First-principles data

When the (023) face of Hf3O3N2 (space group Cmcm, #63) is calculated with r2SCAN, the specific surface energy is 1.29 J/m^2.
When CrAlCu2O4 (space group P-3m1, #164) is calculated with r2SCAN+U shifted to the HSE06 gap, the photon energy at which the direct absorption coefficient reaches 1 μm⁻¹ is 3.84 eV, the calculated absorption edge offset above E_g is 0.29 eV, the photon energy at which the direct absorption coefficient reaches 10 μm⁻¹ is 4.03 eV, the direct absorption coefficient at 589 nm is 0.00 per μm and the ideal solar cell efficiency η (thickness L = 0.5 μm, direct absorption) is 0.2 %.
When Zr5Ge3 on Ga2AsP(001) is calculated with r2SCAN, the interface energy is 0.24 J/m^2.
When Zn3VNb2Ti6 (space group Cmmm, #65) is calculated with vdW-DF-cx, the cell volume per atom is 15.7 Å^3/atom.
When Zr3SnN2 (space group P63/mmc) is calculated with r2SCAN (remark: metallic, and in good metals electrons carry most of the heat), the bulk modulus divided by modulus of rigidity is 1.71, the longitudinal elastic wave velocity (v_l) is 6.49 km/s, the transverse sound velocity is 3.72 km/s, the average speed of sound is 4.13 km/s, the characteristic Debye temperature Θ is 494 K and the theoretical minimum κ_L is 1.2 W/(m·K).
When RaZrO3 (space group Pm-3m) is calculated with HSE06, the calculated band gap E_g is 4.71 eV.
We ran r2SCAN on Zn3Ca2Sr2 (space group R-3m, #166) and found that its 400–700 nm absorption cross section per volume of a sphere in water in the small-particle limit is 43 μm²/μm³ and its 700–1350 nm absorption cross section per volume of a sphere in water in the small-particle limit is 6.0 μm²/μm³.
When H_i in Li2B6O9F2 (space group Cc, #9) (in the growth that favours it most) is calculated with r2SCAN with HSE06 band edges, the ΔH_f (E_F = E_VBM + E_g/2) is 1.85 eV.
We ran r2SCAN+rVV10 on γ-GaSe (space group R3m) and found that its average atomic basin volume of gallium from Bader analysis is 17.2 Å^3 and its average atomic basin volume of selenium from Bader analysis is 31.8 Å^3.
When NiPSe (space group Pmn21) is calculated with r2SCAN, the ħω_p is 4.27 eV, the Fermi velocity v_F (rms) is 4.23 ×10⁵ m/s, the ρ_0λ product is 12.5 ×10⁻¹⁶ Ω m², the minimum plasma frequency is 4.08 eV, the Drude plasma energy (maximum over directions) is 4.46 eV and the resistivity × MFP along the best axis is 11.1 ×10⁻¹⁶ Ω m².
We ran HSE06 on Ca12Ga8Al3Si12AsN36 (space group P1) and found that its calculated band gap E_g is 3.63 eV.
We ran DD-r2SCANH on TiZr3O8 (space group P-43m, #215) and found that its calculated band gap E_g is 5.58 eV.
We ran r2SCAN+rVV10 on C5H8N4O3 (space group P21) and found that its conduction-band effective mass is 3.60 m₀.
We ran r2SCAN with HSE06 band edges on Cl_O in MoErO4Cl (space group C2/m, #12) (site 8j at 0.2 0.31 0.15) (remark: further charges may be stable) and found that its 300 K emission peak width (FWHM) for capture of a VBM hole by the 0 charge state is 0.65 eV.
When the (100) surface of AgBi2O4 (space group P4/ncc) is calculated with r2SCAN, the specific surface energy is 0.34 J/m^2.
When AgCuS6 (space group C2/m) is calculated with r2SCAN+rVV10, the C46 is 0.1 GPa.
When an ErPt2 contact to Si(110) is calculated with r2SCAN, the interface energy is 0.02 J/m^2.
We ran r2SCAN on V4PtGa (space group Cmc21) and found that its number of electrons in occupied 3d states per V atom is 3.9, its centre of gravity of the occupied V 3d states with respect to the Fermi energy is -1.61 eV, its number of electrons in occupied 5d states per Pt atom is 8.9, its centre of gravity of the occupied Pt 5d states with respect to the Fermi energy is -4.38 eV, its number of electrons in occupied 4s states per Ga atom is 1.2 and its centre of gravity of the occupied Ga 4s states with respect to the Fermi energy is -7.24 eV.
When HfScY2La3BaO12 (space group P1, #1) is calculated with derived from the RPA on formation and cohesion (on r2SCAN's orbitals), the formation energy per oxygen atom in the random phase approximation is -6.20 eV.
When SrF2(110)/PbZrO3(100), fit 2 is calculated with r2SCAN+rVV10, the work of separation per unit area is 0.694 J/m^2, the shortest interatomic distance across the interface is 2.23 angstrom and the interface dipole potential step ΔV is -0.956 eV.
When Be2Ru (space group P6_3/mmc, #194) is calculated with r2SCAN, the cell volume per atom is 9.5 Å^3/atom.
We ran r2SCAN on Sc3Co2B2N3 (space group I4/mmm, #139) and found that its average interband dielectric loss factor ε″ over the 800–2500 nm band is 14.
When Cs2BeO2 (space group I4/mmm) is calculated with PBE0, the calculated min. direct gap is 4.974 eV.
We ran r2SCAN on Ta2O2N (space group C2, #5) and found that its formation energy from the elements is -2.23 eV per atom.